DFT (PBEsol) run on VNb2W3 (space group No. 123) finished: unit cell volume (Z = 1) = 94.39 Å³
DFT (PBEsol) run on Ca2SbCl (space group No. 156) finished: unit cell volume (4 atoms) = 131.9 Å³
hybrid DFT (HSE06) run on Sr2MnTeO6 (space group No. 14) finished: unit cell volume (20 atoms) = 260.0 Å³
DFT (PBEsol) run on Cs2Ge2BrCl5 (space group Cm) finished: unit cell volume = 605.0 Å³, number of formula units Z = 2
DFT (r2SCAN) run on Cs2InBr5 (space group No. 123) finished: unit cell volume (8 atoms) = 332.9 Å³
DFT (PBEsol) run on Pd5AuCd2 (space group No. 139) finished: unit cell volume = 252.9 Å³, number of formula units Z = 2
rev-vdW-DF2 run on Hf2ZrSnS8 (space group P1) finished: unit cell volume = 540.4 Å³, number of formula units Z = 2, volume per atom = 22.52 Å³
DFT (r2SCAN) run on EuAg2Si2 (space group No. 139) finished: unit cell volume = 194.2 Å³, number of formula units Z = 2
HSE06+D3 run on Hf3S2Se3Te (space group No. 8) finished: unit cell volume = 465.0 Å³, number of atoms in the cell = 18
DFT (r2SCAN) run on TaGa2Al (space group I4/mmm) finished: unit cell volume = 123.7 Å³, number of formula units Z = 2, volume per atom = 15.46 Å³
hybrid DFT (HSE06) run on palladium monoselenide (space group No. 84) finished: unit cell volume (16 atoms) = 317.8 Å³
DFT (r2SCAN) run on Cu2Bi2HfO4S2 (space group No. 69) finished: unit cell volume = 634.4 Å³, number of formula units Z = 4, volume per atom = 14.42 Å³